When HfTi2O6 (C2/c, monoclinic) is calculated with r²SCAN, the total magnetic moment is 0.00 μB per formula unit. We ran r2SCAN+U on Cu2CrTi3(PO4)6 (P1, triclinic) and found that its net magnetic moment is 2.00 μB/formula unit. We ran optB88-vdW on Mo3WO8 (Pm-3m, cubic) (remark: doubtful: a missing or small moment may come from starting with too little spin, or none; another spin order may be lower) and found that its net magnetic moment per f.u. is 5.97 Bohr magnetons. When GdNiAl (P-62m, hexagonal) is calculated with WC, the magnetic moment per formula unit is 7.12 μB.